Computed values

CaAlTeO₆ (P3̄1c, #163); DFT (r2SCAN); computed E_g^SOC: 0.00 eV
MnFe₂Ir (P4/mmm, #123); DFT (r2SCAN); computed E_g^SOC: 0.00 eV
Fr₂NaAu₂ (C2/c, #15); DFT (r2SCAN); computed E_g^SOC: 0.00 eV
HfPt₃Zn₂ (P3̄m1, #164); DFT (r2SCAN); computed E_g^SOC: 0.00 eV
YPt₃Sb (I4mm, #107); DFT (r2SCAN); computed E_g^SOC: 0.00 eV
UAuGe (P6₃/mmc, #194); DFT (r2SCAN); computed E_g^SOC: 0.00 eV
ordered AgTe₀.₅S₀.₅ (C2, #5); hybrid DFT (HSE06); computed E_g^SOC: 0.00 eV
ordered Hf₀.₅Zr₁.₅GeC (P3m1, #156); DFT (r2SCAN); computed E_g^SOC: 0.00 eV
ordered ZrSiTe₀.₅S₀.₅ (P4mm, #99); hybrid DFT (HSE06); computed E_g^SOC: 0.00 eV
LaFeSn₂ (P1̄, #2); DFT (r2SCAN); computed E_g^SOC: 0.00 eV
ordered SnTa₀.₅Nb₀.₅Te₂ (P6̄m2, #187); hybrid DFT (HSE06); computed E_g^SOC: 0.00 eV
Mg₅HfIr₆ (Cmmm, #65); DFT (r2SCAN); computed E_g^SOC: 0.00 eV
ordered Hf₀.₅Ti₀.₅Ni (P2₁/m, #11); DFT (r2SCAN); computed E_g^SOC: 0.00 eV
CuZn3W4O16 (P2); hybrid DFT (HSE06); computed E_g^SOC: 3.13 eV
HfSe5 (Cmcm); r2SCAN+rVV10; computed E_g^SOC: 0.14 eV
Cs20As4TeS15F8 (Cm); HSEsol; computed E_g^SOC: 2.63 eV; mass density: 3.61 g cm⁻³; decomposition energy ΔE_d (compound minus competing phases): 62 meV per atom
ZrCo₆Sn₆ (P6/mmm, #191); DFT (r2SCAN); computed E_g^SOC: 0.00 eV
CaSn₃S₄ (Cmmm, #65); hybrid DFT (HSE06); computed E_g^SOC: 0.00 eV
Nb₂PtGa (Pmmm, #47); DFT (r2SCAN); computed E_g^SOC: 0.00 eV
SrPtSn₂Ge (I4mm, #107); DFT (r2SCAN); computed E_g^SOC: 0.00 eV
HfNi5P (P4/mmm); DFT (r2SCAN); computed E_g^SOC: 0.00 eV
Ca₃Au₇Sn₂Ge₂ (Imm2, #44); DFT (r2SCAN); computed E_g^SOC: 0.00 eV
Mg₃Ni₂IrIn₃ (P6̄2m, #189); DFT (r2SCAN); computed E_g^SOC: 0.00 eV
Sr₆Au₂NS (P2₁/c, #14); r2SCAN+rVV10; computed E_g^SOC: 0.00 eV
Pd₃Cu₅Au₃ (Cm, #8); DFT (r2SCAN); computed E_g^SOC: 0.00 eV
CaAu₁₁Sn (C2/m, #12); DFT (r2SCAN); computed E_g^SOC: 0.00 eV
ordered Cu₂Hg₀.₆Zn₀.₄SnS₄ (C2, #5); hybrid DFT (HSE06); computed E_g^SOC: 0.86 eV
Fe6PdPt5 (Immm); DFT (r2SCAN); computed E_g^SOC: 0.00 eV
Mg8Hg3ZnSe12 (P1); HSEsol; computed E_g^SOC: 2.21 eV; mass density: 4.79 g cm⁻³; decomposition energy ΔE_d (compound minus competing phases): 28 meV per atom
HfCuZn (P6̄2m, #189); DFT (r2SCAN); computed E_g^SOC: 0.00 eV
Y₃ThRu₄ (R3̄m, #166); DFT (r2SCAN); computed E_g^SOC: 0.00 eV
Sn7Ge15IrO44(PO4) (P1); r2SCANh; computed E_g^SOC: 1.69 eV; decomposition energy ΔE_d (compound minus competing phases): 90 meV per atom